Computed values

With r2SCAN+rVV10, we obtain for sodium azide (NaN3) (No. 166) a volume of the conventional unit cell (hexagonal axes) of 167.6 Å³ and a number of formula units Z of 3.